Calculated properties

compound  space group  method  result
LuRh3B2  P6/mmm, no. 191  DFT-PBE  volume of the conventional unit cell (Z = 1) 78.49 Å³; volume per atom 13.08 Å³
HfFeSi3  Pba2, no. 32  DFT-r2SCAN  unit-cell volume 1149 Å³; number of formula units Z 16
A15 Cr3Os  -  GAM  cell volume (8 atoms) 98.09 Å³
iridarsenite (IrAs2)  P2_1/c, no. 14  RPBE  cell volume 220.0 Å³; number of atoms in the cell 12